HSE run on defect chalcopyrite HgAl2Te4, (001)-oriented surface, terminated by a half-occupied layer of Al, with 2 Te beneath, from the bulk band edges finished: surface electron affinity χ = 4.44 eV
HSE run on Sc2GeO5 (space group C2/c), (100)-oriented surface, O-terminated, with ScO, GeO, ScO, O, O, ScO, GeO, ScO, O, O and ScO beneath, from the bulk band edges finished: surface electron affinity χ = 1.47 eV
HSE run on Ba2H3Br (space group P-3m1), (10-11)-oriented surface, terminated by a half-occupied layer of H, with H and Ba beneath, from the bulk band edges finished: surface electron affinity χ = 1.28 eV
r²SCAN run on Rb2LiAs (space group Cmcm), (010)-oriented surface, 20.5 Å thick film finished: surface electron affinity χ = 2.50 eV
HSE run on Mg2ZnMoN4 (space group I-42m), (101)-oriented surface, terminated by a half-occupied layer of Zn, with N beneath, from the bulk band edges finished: surface electron affinity χ = 2.70 eV
HSE run on PtB2S4O16 (space group P-1), (-111)-oriented surface, O-terminated, with BO beneath, from the bulk band edges finished: surface electron affinity χ = 3.85 eV
r²SCAN+U run on FeB4O7 (space group P21/m), (10-1)-oriented surface, O-terminated, with B beneath, from the bulk band edges finished: surface electron affinity χ = 5.04 eV
r²SCAN run on Ba2Cu2O3 (space group C2/m), (111)-oriented surface, O-terminated, with Cu beneath, from the bulk band edges finished: surface electron affinity χ = 1.59 eV
HSE run on Cd7ZnTe8 (space group F-43m), (110) surface, ending in Te over half a plane of Cd4Te2 and Cd3ZnTe4, from the bulk band edges finished: surface electron affinity χ = 4.28 eV
HSE run on WTiSiC3 (space group P3m1), (11-20) surface, 4.7 Å film finished: surface electron affinity χ = 4.24 eV
HSE run on Sr2MnSb2 (space group Pnma), (100)-oriented surface, terminated by a half-occupied layer of Sb, with 2 Sb and Mn beneath, from the bulk band edges finished: surface electron affinity χ = 3.65 eV
GGA-PBEsol run on ThZrTiO6 (space group Cm), (010)-oriented surface, 7.8 Å thick film finished: surface electron affinity χ = 2.88 eV
r²SCAN run on melilite-type Ca2ZnGe2O7, (110)-oriented surface, GeO-terminated, with 2 O beneath, from the bulk band edges finished: surface electron affinity χ = 2.83 eV
HSE run on Rb2HgO2 (space group I4/mmm), (110)-oriented surface, Rb2HgO2-terminated, with Rb2HgO2 beneath, from the bulk band edges finished: surface electron affinity χ = 1.33 eV
HSE run on Ca2Si5N8 (space group Cc), (110)-oriented surface, terminated by N (out of SiN2), with Si beneath, from the bulk band edges finished: surface electron affinity χ = 1.30 eV
r²SCAN run on Ag2PdF6 (space group P42/mnm), (101) surface, ending in AgF over F, from the bulk band edges finished: surface electron affinity χ = 5.84 eV
r²SCAN run on Ag3(NO3)2(N3) (space group Cmc21), (010)-oriented surface, N-terminated, with NO4 beneath, from the bulk band edges finished: surface electron affinity χ = 3.58 eV
HSE run on C8H24Cl4N2Pb (space group Cmc21), (110) surface, ending in half a plane of H over H (out of 3 H), H (out of H2Cl), C, C (out of CCl), half a plane of H, H, half a plane of H, half a plane of H, C, Cl (out of CCl), C, H, HCl (out of H2Cl), 2 H (out of 3 H), half a plane of H and Pb, from the bulk band edges finished: surface electron affinity χ = 2.07 eV
HSE run on sodium trihydrogen selenite (NaH3Se2O6) (space group P21/c), (001)-oriented surface, O-terminated, with HSe beneath, from the bulk band edges finished: surface electron affinity χ = 1.40 eV
LAK run on K2TlBr3 (space group Immm), (001)-oriented surface, 13.9 Å thick film finished: surface electron affinity χ = 1.28 eV
r²SCAN run on ZnH2Se2O8 (space group P21/c), (010) surface, ending in O (out of 3 O) over Se, 2 O (out of 3 O), O and ZnH, from the bulk band edges finished: surface electron affinity χ = 6.21 eV
HSE run on Pr3WO6(BO3) (space group P63), (10-10)-oriented surface, terminated by 2 O, with O beneath, from the bulk band edges (remark: 4f levels left out) finished: surface electron affinity χ = 3.42 eV
r²SCAN run on BaSrHf2O6 (space group I-42m), (001)-oriented surface, Hf2O4-terminated, with BaSrO2 beneath, from the bulk band edges finished: surface electron affinity χ = 1.29 eV
rVV10 run on BaV2F12 (space group P1), freestanding sheet, 1-layer slab finished: surface electron affinity χ = 7.07 eV
r²SCAN+rVV10 run on PdGeSeS2 (space group C2/m), (100) surface, ending in S over S and Pd, from the bulk band edges finished: surface electron affinity χ = 4.79 eV
r²SCAN+U+rVV10 run on CsTiBr3 (space group C2/m), (20-1) surface, ending in half a plane of Br over CsBr, from the bulk band edges finished: surface electron affinity χ = 2.79 eV
HSE run on Mg6Sn2Ge (space group Immm), (110)-oriented surface, terminated by 3 Mg, with Sn2Ge beneath, from the bulk band edges finished: surface electron affinity χ = 2.92 eV
r²SCAN run on Ca3CuIrO6 (space group C2/c), (110)-oriented surface, O-terminated, with Ca beneath, from the bulk band edges finished: surface electron affinity χ = 3.58 eV
HSE run on Cd4TeSe3 (space group Pmm2), (010)-oriented surface, CdTe-terminated, with CdSe beneath, from the bulk band edges finished: surface electron affinity χ = 4.61 eV
HSE run on Ca6HfO8 (space group Fm-3m), (210) surface, ending in O over Ca4O2, from the bulk band edges finished: surface electron affinity χ = -0.48 eV
HSE run on MgCdSi2P4 (space group I-4), (001)-oriented surface, terminated by a half-occupied layer of P, with MgSi beneath, from the bulk band edges finished: surface electron affinity χ = 4.12 eV
r²SCAN run on Sc2Si9B36C (space group Cm), (20-1)-oriented surface, Si3B3C-terminated, with Si beneath, from the bulk band edges finished: surface electron affinity χ = 4.26 eV